Calculated properties

r2SCAN+rVV10 run on ilmenite MgTiO3 finished: cell volume V (hexagonal axes, 30 atoms) = 304.8 Å³
r2SCAN+rVV10 run on orthorhombic SiSF2 (#38) finished: cell volume V = 139.9 Å³, number of formula units Z = 2